Simulation summary

- Re2Si in Pbam: r2SCAN meta-GGA density ρ 16.11 g/cm3, decomposition energy (negative if stable) 7 meV atom⁻¹, E_coh 6.83 eV/atom, density of states at the Fermi level 0.43 per eV per atom
- weberite-type La3TaO7, electron carriers: r2SCAN+SOC maximum power factor per unit relaxation time (PF/τ) at 300 K 15 ×10¹⁰ W/(m K² s), maximum power factor per unit relaxation time (PF/τ) at 600 K 24 ×10¹⁰ W/(m K² s), maximum power factor per unit relaxation time (PF/τ) at 900 K 30 ×10¹⁰ W/(m K² s)
- Pd12CuAu6 in R-3, #148: r2SCAN meta-GGA zz component of the Cu electric-field-gradient tensor in its principal axis system 0.25 ×10²¹ V/m², asymmetry parameter of the electric field gradient at Cu 0.00, magnitude of e²qQ/h at the Cu site 1.32 MHz, highest ν_NQR(Cu) 0.661 MHz
- Ce3AgS6 in Cmc21, #36: r2SCAN shifted to the HSE06 gap calculated absorption onset relative to the band gap 0.04 eV, optical absorption coefficient for vertical transitions at a wavelength of 589 nm 27 per μm, photovoltaic efficiency limit of a 0.5 μm film from direct optical transitions 1.7 %
- MgInAlSe4 in I-4, #82: r2SCAN meta-GGA powder d_eff 15.3 pm/V, maximum SHG coefficient d for parallel pump and harmonic polarizations 20.9 pm/V, Miller coefficient 0.180 pm/V
- Ca2Ni3AgSb4 in P-4m2, 121Sb Mössbauer spectrum: r2SCAN meta-GGA mean IS (vs. InSb) 0.79 mm/s
- Fr2AuCl5 in I4mm: r2SCAN+rVV10 mn* parallel to the (001) plane 2.0 m_e
- GeNb3(PO4)6 in R3: r2SCAN meta-GGA ⟨q_Bader⟩(Ge) 2.75 e, ⟨q_Bader⟩(Nb) 2.93 e, ⟨q_Bader⟩(P) 3.92 e, ⟨q_Bader⟩(O) -1.46 e
- Bi(BF4)3 in P63/m, #176, electron carriers: HSE06+SOC (remark: The electrons are so heavy that they may hop rather than move in bands, which the calculation assumes) thermopower S with 1e+18 carriers/cm³ at 600 K -785 μV K⁻¹, thermopower S with 1e+19 carriers/cm³ at 600 K -586 μV K⁻¹, thermopower S with 1e+20 carriers/cm³ at 600 K -387 μV K⁻¹, thermopower S with 1e+21 carriers/cm³ at 600 K -181 μV K⁻¹
- olivine-type Mg2SiSe4(100) surface, Mg-terminated, with 2 Se beneath, from the bulk band edges: r2SCAN meta-GGA surface electron affinity 4.06 eV
- IrBO3 in R-3c, #167, temperature: 300: HSE06 hybrid DFT lattice thermal conductivity along the most conductive direction at 300 K from the Boltzmann transport equation with HSE06 87.91 W/(m·K), average isotopically pure lattice thermal conductivity at 300 K (BTE, HSE06) 85.84 W/(m·K), τ_4ph⁻¹/τ_tot⁻¹ for heat-carrying phonons at T = 300 K (HSE06, Boltzmann equation) 2.6 %, cutoff MFP giving half of the total lattice thermal conductivity at 300 K by the BTE with the HSE06 hybrid functional 195.4 nm, κph(300 K) along a from HSE06 Boltzmann transport calculations 87.91 W/(m·K), BTE-calculated LTC along the b axis at 300 K using HSE06 87.91 W/(m·K)
- YZrN2 in P4/mmm, #123: r2SCAN meta-GGA elastic shear modulus 155 GPa, modulus of elasticity 375 GPa, negative ratio of transverse to axial strain 0.21, density ρ 6.55 g/cm3, bulk modulus B 214 GPa, Ranganathan–Ostoja-Starzewski anisotropy index 0.05
- ZrAu2Ga in Fm-3m: HSE06 hybrid DFT (remark: without LO-TO splitting) highest Γ-point phonon frequency 148 1/cm
- BaAu6In4 in P-6, #174: r2SCAN meta-GGA distance between the nearest gold and indium atoms 2.72 Å, distance between the nearest barium and gold atoms 3.48 Å
- Fr2KTaTe4 in I-42m, #121: HSE06 hybrid DFT calculated electronic band gap 2.11 eV
- Ag2HgSnTeS3 in Cm, #8, hole-type charge carriers: r2SCAN+SOC (remark: The undoped crystal's own electrons and holes change the coefficient by 10 μV/K or more up to 10¹⁹ per cm³ at 300 K, up to 10²⁰ at 600 K and up to 10²⁰ at 900 K, and the second set's often at heavier doping and lower temperature too. Those values, of which some even have their sign reversed, hang on the gap, and on giving electrons and holes the same relaxation time. r2SCAN usually makes a gap too narrow. HSE06 gives these bands a gap of 0.66 eV) thermopower S with 1e+18 carriers/cm³ at 300 K 99 μV K⁻¹, thermopower S with 1e+19 carriers/cm³ at 300 K 376 μV K⁻¹, thermopower S with 1e+20 carriers/cm³ at 300 K 202 μV K⁻¹, thermopower S with 1e+21 carriers/cm³ at 300 K 55 μV K⁻¹
- Sn3As2S6 in P-3: HSE06 hybrid DFT calculated electronic band gap 0.79 eV
- Co(O2)F2 in P2/c: r2SCAN+U+rVV10 E_form -1.40 eV/atom
- LaCo2P2 in P4/nmm: r2SCAN meta-GGA orbital-resolved DOS at EF for La 5d (eV⁻¹ per La atom) 0.44, orbital-resolved DOS at EF for La 4f (eV⁻¹ per La atom) 0.081, orbital-resolved DOS at EF for Co 3d (eV⁻¹ per Co atom) 0.65, orbital-resolved DOS at EF for P 3p (eV⁻¹ per P atom) 0.22
- Ba2AgPuO6 in C2/m, #12: r2SCAN meta-GGA electron density-of-states effective mass 6.1 m_e, effective density of states in the conduction band at 300 K 3.8e+20 cm^-3, energy offset of the next same-spin conduction band 0.01 eV, hole effective mass 3.8 m_e, mh* (DOS) 5.6 m_e, Nv at 300 K 3.3e+20 cm^-3
- YPt2In in Amm2, #38: r2SCAN meta-GGA calculated band gap with SOC 0.00 eV
- Y2Ru2In3 in C2/m: r2SCAN meta-GGA volume-specific absorption cross-section σ_abs/V of a small sphere in H₂O (400–700 nm) 15 μm²/μm³, volume-specific absorption cross-section σ_abs/V of a small sphere in H₂O (700–1350 nm) 6.1 μm²/μm³
- TiFePtGa in F-43m, #216: r2SCAN meta-GGA electronic density of states at the Fermi level N(EF) 0.33 per eV per atom
- Ba2ScAsO6 in Fm-3m, #225: r2SCAN meta-GGA distance to the convex hull 78 meV atom⁻¹, E_coh 5.63 eV/atom, density ρ 6.35 g/cm3
- Ba5SrZn6 in Cmmm, #65: r2SCAN meta-GGA T_lum (film thickness 10 nm) 34 %, width of the photon-energy range with hyperbolic dispersion 0.00 eV, average imaginary part of the interband relative permittivity (800–2500 nm) 25
- Pr2SiO4(CN2) in P-1: r2SCAN meta-GGA elastic stiffness C24 27.1 GPa, elastic stiffness C25 14.6 GPa, elastic stiffness C26 19.6 GPa, elastic stiffness C34 24.4 GPa, elastic stiffness C35 14.9 GPa, elastic stiffness C36 -10.6 GPa
- interface between Zr(0001) and Sr-terminated orthorhombic perovskite-type SrHfO3(010): r2SCAN+rVV10 with HSE06 band edges n-type Schottky barrier 1.18 eV
- PbBeZn2S4 in P3m1, #156: PET-OMat-S+D3(BJ) (machine-learned potential) volume 20.6 Å³ per atom
- MnNiRh6 in P4/mmm, #123: r2SCAN+SOC orbital magnetic moment of nickel with spins along c 0.055 Bohr magnetons, mL(Ni) with spins along the a direction 0.057 Bohr magnetons
- hexagonal WSi2 in P6222, interstitial H, in the growth that favours it most: r2SCAN with HSE06 band edges formation energy with the Fermi level at midgap 2.83 eV
- Hf3Si2 in P4/mbm: r2SCAN+rVV10 bulk modulus B 152 GPa
- Hf2TiMnAl3 in P6mm, #183: r2SCAN meta-GGA (remark: doubtful) volume 17.3 Å³ per atom